Computed values

Calculations on MgZnGeO4 (Cm) with MACE-MPA-0+D3(BJ) (machine-learned potential) yield a K<sub>0</sub> of 149 GPa. Calculations on ScMoV4 (F-43m) with LDA yield a ΔH<sub>f</sub> of 0.11 eV per atom.